DFT results

At the r2SCAN level, BPPd6Sr2 [#166] shows an energy above the convex hull of 42 meV/atom, a crystal binding energy relative to isolated atoms of 4.45 eV atom⁻¹, a density of states at the Fermi level of 0.47 per eV per atom, a bare Sommerfeld coefficient of 11.0 mJ/(mol K²) and a ρ of 7.91 g cm⁻³. According to r2SCAN, quasi-harmonic to first order, at constant pressure, with the electrons' part, if any, GeHfIr [#62] has a r2SCAN isobaric heat capacity at 300 K of 73.8 J/(mol K). At the PBEsol+DMFT level, AgAl3FeMn [#139] shows an electronic specific heat coefficient Cel/T of 83.22 mJ/(mol K²). At the r2SCAN level, Hf2ZrCo2Pd2As4 [Pm] shows an energy above the convex hull of 44 meV/atom, a crystal binding energy relative to isolated atoms of 5.09 eV atom⁻¹, a density of states at the Fermi level of 0.33 per eV per atom, a bare Sommerfeld coefficient of 8.6 mJ/(mol K²), a ρ of 9.66 g cm⁻³ and a formation energy per atom including spin-orbit coupling of -0.768 eV atom⁻¹.